Computed values

## Ag4I3Br (I-42m)
r2SCAN+rVV10 results
average frequency weighted by the Ag partial VDOS: 67 1/cm
average frequency weighted by the I partial VDOS: 85 1/cm
average frequency weighted by the Br partial VDOS: 106 1/cm

## Br9Cs5Nb2S4 (Immm)
r2SCAN+rVV10 results
average frequency weighted by the Cs partial VDOS: 57 1/cm
average frequency weighted by the Nb partial VDOS: 217 1/cm
average frequency weighted by the S partial VDOS: 281 1/cm
average frequency weighted by the Br partial VDOS: 99 1/cm